Simulation summary

DFT-HSE06 predicts that Ge1 Mg1 N2 (space group I-42d, tetragonal) has a volume of the conventional unit cell of 186.9 Å³ and a number of formula units Z of 4. DFT-r2SCAN gives H10 Mg2 Y7 (space group I4/mmm, tetragonal) a cell volume V (Z = 2) of 576.5 Å³. DFT-r2SCAN gives Be1 Cd2 Te5 Zn2 (space group R3m, rhombohedral) a unit cell volume (hexagonal axes) of 899.1 Å³ and a number of formula units Z of 3. r2SCAN+rVV10 predicts that Ag3 F1 S1 (space group P1, triclinic) has a unit cell volume of 326.4 Å³ and a number of formula units Z of 4. DFT-r2SCAN predicts that Zr3N4 (space group C2/m) has a conventional cell volume (14 atoms) of 190.3 Å³. DFT-r2SCAN predicts that Pb2NbO4 (space group I4/mmm) (remark: doubtful) has a volume of the conventional unit cell (Z = 2) of 211.7 Å³ and a volume per atom of 15.12 Å³. DFT (LDA) gives NbFeSb half-Heusler a unit cell volume (12 atoms) of 202.3 Å³. r2SCAN+rVV10 predicts that Bi4TeS5 (space group P21/m) has a volume of the conventional unit cell of 556.4 Å³, a number of formula units Z of 2 and a volume per atom of 27.82 Å³. CHGNet 0.3.0 (machine-learned potential) gives B2 MgAu a unit cell volume of 36.26 Å³ and a number of formula units Z of 1. DFT-r2SCAN gives C4 Co1 Fe1 Mn2 (space group C2, monoclinic) (remark: doubtful) a conventional cell volume of 159.8 Å³ and a number of atoms in the cell of 16. r2SCAN+U predicts that Ni1 O6 Pd3 (space group Cmmm, orthorhombic) has a volume of the conventional unit cell (Z = 2) of 218.2 Å³. DFT-r2SCAN gives Na1 Ni3 O5 (space group P2_1/m, monoclinic) a unit cell volume (Z = 2) of 170.3 Å³.